First-principles data

[DFT-r2SCAN] CuGeSbO5 (C2/c): copper 3d occupation number per atom = 9.7, copper 3d band centre (filled states only, valence band top at zero) = -0.93 eV, germanium 4s occupation number per atom = 0.6, germanium 4s band centre (filled states only, valence band top at zero) = -10.38 eV, germanium 4p occupation number per atom = 1.0, germanium 4p band centre (filled states only, valence band top at zero) = -7.21 eV
[DFT-r2SCAN] LaAuGa (Imm2): gallium 4s occupation number per atom = 1.2, band center ε_4s − E_F of occupied Ga states = -6.32 eV, gallium 4p occupation number per atom = 2.3, band center ε_4p − E_F of occupied Ga states = -2.26 eV
[DFT-r2SCAN] Y3Mg3CuSn2 (P-62m, no. 189): tin 5p occupation number per atom = 3.6, band center ε_5p − E_F of occupied Sn states = -2.42 eV
[DFT-r2SCAN] Hf2Pt2Sn (P4/mbm, no. 127): hafnium 5d occupation number per atom = 3.0, band center ε_5d − E_F of occupied Hf states = -3.38 eV, platinum 5d occupation number per atom = 8.9, band center ε_5d − E_F of occupied Pt states = -4.35 eV, tin 5s occupation number per atom = 1.4, band center ε_5s − E_F of occupied Sn states = -8.20 eV